Simulation summary

PBEsol gives chalcopyrite AlAgTe2 a second-order elastic constant C33 of 62.65 GPa, a second-order elastic constant C44 of 23.77 GPa, a Poisson's ratio ν_H in the Hill approximation of 0.343, an aggregate compressional wave velocity V_P of 3.686 km/s, a v_t (polycrystal) of 1.802 km/s and a Debye temperature (elastic) of 194.1 K.
PBEsol predicts that ordered K1.5Na0.5Te (space group P-4m2) has a second-order elastic constant C33 of 25.88 GPa, a second-order elastic constant C44 of 5.39 GPa, a Poisson's ratio ν_H in the Hill approximation of 0.315, an aggregate compressional wave velocity V_P of 3.007 km/s, a v_t (polycrystal) of 1.562 km/s and a Debye temperature (elastic) of 150.5 K.